Computed values

At the HSE06 hybrid DFT level, Hf vacancy in amorphous HfO2 (remark: this method missed its lab check; a learned potential made the glass) shows a spread (1σ) across sites of the vertical defect level above E$_v$ for charge -3 to -4 of 0.25 eV.
According to DFT (PBEsol), orthorhombic ordered Si$_{0.5}$Ge$_{0.5}$O$_2$ (C222$_1$) has an average distance between Ge and its 4 nearest neighbours of 1.742 Å.
At the r2SCAN+rVV10 level, titanium dioxide (101) [I4$_1$/amd] with a fcc palladium(111) overlayer, lattice match 2 shows a d$_{min}$ (film–substrate) of 2.08 Å and an interfacial dipole of 0.00682 eV.
According to CHGNet 0.3.0 (machine-learned potential), orthorhombic GaTiSi (Cmcm) (ε_[010] = -0.8%, uniaxial) has a strain energy per atom of 0.200 meV per atom and an axial stress under uniaxial loading (tensile positive) of -0.537 GPa.
At the r2SCAN meta-GGA level, MgTi (Cmme) shows a formation enthalpy of 0.0 eV/atom.
According to r2SCAN + SOC, mobile electrons in monoclinic Na$_3$GaH$_2$P$_2$O$_9$ (C2/m) has a thermoelectric power (TEP) at 900 K with doping of 1e+18 per cubic centimetre of -547 uV/K, a thermoelectric power (TEP) at 900 K with doping of 1e+19 per cubic centimetre of -350 uV/K and a thermoelectric power (TEP) at 900 K with doping of 1e+20 per cubic centimetre of -166 uV/K.
According to r2SCAN meta-GGA, orthorhombic Sn$_3$Au$_2$Ca$_3$ (Cmcm) has an atomic volume of 26 Å3/atom.
According to r2SCAN meta-GGA, rhombohedral TiCrN$_2$ (R$\bar{3}$m) has a magnetic moment on the chromium atom of 2.23 Bohr magnetons and a magnetic moment on the titanium atom of -0.40 Bohr magnetons.
According to r2SCAN+U, the monoclinic Sr$_2$VO$_9$As$_2$ (010) surface (Cc) (2 O termination above Sr and As) has a surface energy per unit area of 0.9 J/m^2.
At the r2SCAN meta-GGA level, Zr2RuSi2 (Immm) (remark: without LO-TO splitting) shows a top zone-centre optical mode of 432 cm^-1.
At the r2SCAN meta-GGA level, trigonal AlMn$_3$V$_2$ (P$\bar{3}$m1) shows a second-highest principal plasma energy divided by the highest of 1, a flat-surface absorptance averaged over the solar spectrum of 48 %, a light transmittance τ$_v$ of a layer of thickness 10 nm under daylight illumination of 20 %, a Q$_{LSP}$ (−ε′/ε″) at 633 nm of 0.00, a reflectance at 633 nm of 50 % and an absolute reflectance anisotropy between polarizations at 633 nm of 2 points.
According to DFT (PBEsol), Ta2MoN3 (R32) has an atomic volume of 10 Å3/atom.